Task: estimate the r2SCAN result for Ba3Au2Zn in P4/mmm.
Answer: shortest Ba–Au bond length 3.45 Å and shortest Ba–Zn bond length 3.52 Å